DFT (PBE) gives Na4CoO4 in No. 114 a unit-cell volume (18 atoms) of 246.8 Å³ and a volume per atom of 13.71 Å³. HSE06+D3 predicts that wolframite-type MgMoO4 in P2/c has a unit-cell volume (12 atoms) of 127.0 Å³ and a volume per atom of 10.58 Å³.